Computed values

* trigonal SrZn2P2(0001)/orthorhombic La2TiO5(001) interface: r²SCAN+rVV10 work of separation W_sep 0.941 J m⁻², shortest interfacial contact distance 1.91 Å, potential step due to the interface dipole 1.85 eV
* tetragonal SnO2(110)/cubic AlP(110) interface: r²SCAN+rVV10 work of separation W_sep 1.75 J m⁻², shortest interfacial contact distance 1.69 Å, potential step due to the interface dipole 1.01 eV
* Sn(100)/W2C(101) (ζ-Fe2N type) interface: r²SCAN+rVV10 work of separation W_sep 2.42 J m⁻², min(W_sep, 2γ_metal) 1.19 J m⁻², contact angle 0 deg, equilibrium interface separation deq 1.92 Å
* tetragonal CuAl2(110)/tetragonal ZrO2(001) interface: r²SCAN+rVV10 (remark: this method failed a lab check: work of separation) work of separation W_sep 1.44 J m⁻²
* trigonal MgI2(0001)/tetragonal BaMoO4(112) interface: r²SCAN+rVV10 work of separation W_sep 0.273 J m⁻², shortest interfacial contact distance 3.11 Å, potential step due to the interface dipole -0.253 eV
* cubic K2SnCl6(110)/tetragonal BaTiO3(110) interface: r²SCAN+rVV10 work of separation W_sep 0.310 J m⁻², shortest interfacial contact distance 2.61 Å, potential step due to the interface dipole -0.352 eV
* Cmcm Ca3VN3(001) on F-43m GaP(110): r²SCAN+rVV10 work of separation W_sep 1.38 J m⁻², shortest interfacial contact distance 2.09 Å, potential step due to the interface dipole -1.76 eV
* orthorhombic SrSn(010)/hexagonal Hf(10-10) interface: r²SCAN+rVV10 work of separation W_sep 1.85 J m⁻², shortest interfacial contact distance 3.01 Å, ΔΦ (SrSn relative to Hf) -1.87 eV